MACE-MPA-0 (machine-learned potential) run on Fe2Ni (Cmmm) finished: unit-cell volume = 138.8 Å³, number of formula units Z = 4
MACE-MPA-0 (machine-learned potential) run on CrFe₂Te₄ (C2/m) finished: cell volume V (Z = 2) = 309.0 Å³, volume per atom = 22.07 Å³
r²SCAN run on LuScZnIn (I4/mmm) finished: cell volume V (Z = 4) = 343.4 Å³, volume per atom = 21.46 Å³
PBE run on YAl₃P₃N (Cm) finished: unit cell volume (Z = 2) = 317.9 Å³
HSE06 run on BeZn₃SeTe₃ (Cm) finished: unit-cell volume (Z = 2) = 412.7 Å³
r²SCAN run on Pt₆Pd₅Si (Cmmm) finished: unit cell volume (24 atoms) = 355.7 Å³
PET-MAD-S 1.6 (machine-learned potential) run on BaZnIn6 (P4/mmm) finished: conventional cell volume = 220.1 Å³, number of formula units Z = 1, volume per atom = 27.51 Å³
r²SCAN run on Co₄Be₅Ge (R3̄m) finished: unit cell volume (hexagonal axes) = 275.7 Å³, number of atoms in the cell = 30, volume per atom = 9.190 Å³
r²SCAN run on RaSc₂Os (Cmcm) finished: volume of the unit cell (Z = 8) = 1100 Å³
r²SCAN run on Ag₃Sn₅ (Pmmm) finished: cell volume V = 186.7 Å³, number of atoms in the cell = 8, volume per atom = 23.33 Å³
HSE06 run on MgSiPAs (Cc) finished: volume of the unit cell (Z = 4) = 352.9 Å³, volume per atom = 22.05 Å³
SevenNet-0+D3(BJ) (machine-learned potential) run on Sb₂Se₂Te (R3̄m) finished: unit cell volume (hexagonal axes) = 416.6 Å³, number of atoms in the cell = 15